Q: What does PET-OMat-S (machine-learned potential) give for the neutral S vacancy (VS) (site 1 of 3) in ordered PtS0.75Te1.25 (P3m1) (36-atom supercell, elemental reference states) (remark: doubtful: it includes the strain energy of another functional's geometry)?
A: The formation energy is 1.2 eV.

Q: What does r2SCAN meta-GGA give for a neutral Sc vacancy (site 2 of 2) in Sc2TiVO6 (R3) (40-atom cell, from the pure elements) (remark: not the ground state)?
A: The formation energy is 5.4 eV.

Task: estimate the r2SCAN meta-GGA result for the neutral Y vacancy (VY) in Y6Ir5 (Immm) (Y-rich growth conditions).
Answer: formation energy 3.2 eV

Q: What does r²SCAN+D4 give for the neutral Ga vacancy (VGa) (site 1 of 3) in InGa5AsSb5 (P2) (24-atom supercell, elemental reference states) (remark: doubtful: the k-mesh, or the interpolation on it, may be too coarse)?
A: The formation energy is 2.2 eV.

Task: estimate the r2SCAN meta-GGA result for the neutral B vacancy (VB) in CsBC3ClF9 (P2_13) (B-rich growth conditions).
Answer: formation energy 3.9 eV

Q: What does HSE06 hybrid DFT give for a neutral Si vacancy (site 4 of 6) in SnSi6Ge7 (Cm) (42-atom cell, from the pure elements) (remark: doubtful: it includes the strain energy of another functional's geometry)?
A: The formation energy is 3.3 eV.

Task: estimate the PET-OMat-S (machine-learned potential) result for the neutral As vacancy (VAs) (site 2 of 2) in Y4BiAs2Se (P2/m) (32-atom supercell, elemental reference states).
Answer: formation energy 3.8 eV

Q: What does HSE06 hybrid DFT give for the neutral O vacancy (VO) (site 3 of 4) in monazite-type CaSO4 (P2_1/c) (24-atom supercell, elemental reference states)?
A: The formation energy is 2.9 eV.

Q: What does HSE06 hybrid DFT give for neutral antisite As on the Ga sublattice (AsGa) (site 2 of 3) in ordered Ga1.5Al0.5NAs (Cm) (32-atom supercell, elemental reference states) (remark: doubtful: it includes the strain energy of another functional's geometry)?
A: The formation energy is 2.0 eV.

Q: What does r2SCAN meta-GGA give for a neutral N vacancy in Hf5N4 (C2/m) (N-rich)?
A: The formation energy is 3.5 eV.

Q: What does PET-OMat-S (machine-learned potential) give for a neutral Cd vacancy in CdZn3S2Te2 (P3m1) (32-atom cell, from the pure elements)?
A: The formation energy is 2.8 eV.

Q: What does DFT (PBEsol) give for the neutral Sc vacancy (VSc) (site 2 of 2) in MgSc2HfN4 (P2/m) (32-atom supercell, elemental reference states)?
A: The formation energy is 9.7 eV.

Task: estimate the r²SCAN+rVV10 result for the neutral Tl vacancy (VTl) in CsTlI4 (P2_1/c) (Tl-rich growth conditions).
Answer: formation energy 2.5 eV

Task: estimate the r2SCAN meta-GGA result for the neutral Bi vacancy (VBi) in α-Bi2Ti4O11 (Bi-rich growth conditions).
Answer: formation energy 5.8 eV

Q: What does r2SCAN meta-GGA give for the neutral Ag vacancy (VAg) in AgPS3 (C2/m) (Ag-rich growth conditions)?
A: The formation energy is 0.9 eV.

Task: estimate the r2SCAN meta-GGA result for the neutral O vacancy (VO) in layered perovskite Sr2RuO4 (Wyckoff position 4c at (0, 0.5, 0), O-rich limit).
Answer: formation energy 3.7 eV

Task: estimate the r²SCAN+rVV10 result for a neutral Ge vacancy in InGe2SbTe5 (P3m1) (Ge-rich).
Answer: formation energy 0.0 eV

Q: What does SevenNet-l3i5 (machine-learned potential) give for a neutral Y-on-Mn antisite defect in monoclinic BaYMnS4 (P21/m, no. 11) (28-atom simulation cell, with respect to the elemental phases)?
A: The formation energy is -2.1 eV.

Task: estimate the HSE06 hybrid DFT result for a neutral Mg vacancy in MgPbSnS3 (P3m1) (24-atom cell, from the pure elements).
Answer: formation energy 2.4 eV

Task: estimate the DFT (PBEsol) result for the neutral Cd vacancy (VCd) (site 2 of 2) in MgCd2Zn3Se6 (P3m1) (36-atom supercell, elemental reference states).
Answer: formation energy 3.0 eV

Task: estimate the DFT (PBEsol) result for a neutral S-on-Ag antisite in RbAgZnS2 (Cmme) (40-atom cell, from the pure elements).
Answer: formation energy 0.9 eV

Task: estimate the HSE06 hybrid DFT result for the neutral Mo vacancy (VMo) in HfMoSi4 (P4/mmm) (24-atom supercell, elemental reference states) (remark: doubtful: it includes the strain energy of another functional's geometry).
Answer: formation energy 4.7 eV

Task: estimate the vdW-DF2 result for a neutral Se-on-Mo antisite (next to 6 S) in Mo2V2S5Se3 (Pm) (24-atom cell, from the pure elements) (remark: doubtful: it includes the strain energy of another functional's geometry).
Answer: formation energy 5.9 eV

Q: What does r2SCAN meta-GGA give for a neutral S vacancy in Na3VO3S (R3c) (S-rich)?
A: The formation energy is 3.7 eV.